Computed values

Compound, Symmetry, System, Functional, Mean atomic volume [Å³ per atom]
Pb4Ge7C5, Pm, at 5 GPa, r2SCAN, 18.2